With r2SCAN, we obtain for Zn$_5$Ga$_6$Al (space group C2/m) an energy above the ground-state hull of 86 meV atom⁻¹, an atomisation energy per atom of 2.25 eV/atom, an electronic DOS g(E$_F$) of 0.27 per eV per atom, a γ$_{bare}$ of 7.6 mJ/(mol K²) and a ρ of 6.53 g cm⁻³.
Calculations on Rb$_2$CuVBr$_6$ (space group P-3m1) with r2SCAN+U+rVV10 yield an energy above the ground-state hull of 7 meV atom⁻¹, an electronic DOS g(E$_F$) of 0.14 per eV per atom, a γ$_{bare}$ of 3.4 mJ/(mol K²) and a ρ of 4.46 g cm⁻³.